First-principles data

cubic perovskite strontium metasilicate, O-site vacancy / r2SCAN with HSE06 band edges (remark: further charges may be stable) / unpaired electron count at charge +2: 0.00 / unpaired electron count at charge +1: 1 / unpaired electron count at charge 0: 0.00
AgF (silver monofluoride) [Pm-3m, cubic] / r2SCAN (remark: without LO-TO splitting) / highest-frequency Γ mode without LO–TO splitting: 152 cm⁻¹ [measured: AgF (Fm-3m): zone-centre TO phonon = 176 cm⁻¹ (low temperature)]
AlWO4 [C2/m] / r2SCAN+rVV10 / K_0: 271 GPa
YNiSiC [P4/nmm, tetragonal] / r2SCAN / Y-4d N(E_F) per eV per Y atom: 0.27 / Ni-3d N(E_F) per eV per Ni atom: 0.52 / Si-3p N(E_F) per eV per Si atom: 0.28 / C-2p N(E_F) per eV per C atom: 0.20
Pt2O3 (platinum sesquioxide) [R-3m, rhombohedral] / r2SCAN / density: 11.53 g/cm3 / E_hull (compound itself excluded from the hull): 193 meV/atom / cohesive energy (E_coh): 4.37 eV atom⁻¹ / density of states at the Fermi level: 0.35 per eV per atom
hexagonal zinc telluride [P63mc, hexagonal] / r2SCAN+rVV10 / compressive thermal stress along a per unit temperature rise in a fixed cell at 300 K: 1.2 MPa/K / b-axis thermal pressure coefficient at 300 K: 1.2 MPa/K / thermal pressure coefficient along the c axis at 300 K: 1.3 MPa/K
corundum (aluminium oxide), complex of Y on the Al site and C on the Al site / HSE06 (remark: C_Al–Y_Al(-5) can rearrange into a lower defect; C_Al–Y_Al(-5) has rearranged away from the named sites; the host may rearrange around C_Al–Y_Al(-5); C_Al–Y_Al(-5) may not be converged; shallow levels aren't counted) / lowest stable charge state: -5 e
HfMoP [P4/nmm, tetragonal] / r2SCAN / shear modulus: 82 GPa / Young modulus: 209 GPa